First-principles data

amorphous Ge21As13Se66
functional: a learned potential
mass per unit volume: 4.003 g/cm3
atomic number density ρ_0: 31.265 atoms/nm³
mean number of nearest neighbours per atom: 2.559

amorphous Si21.1Al8Ge5.5O65.3
functional: r2SCAN+rVV10
remark: a learned potential made the glass
density (d): 2.626 g/cm3
elastic modulus (E): 71.827 GPa
average cation coordination: 4.019
mean bond length ⟨d⟩: 1.669 Å
formation energy relative to the pure elements: -2.774 eV atom⁻¹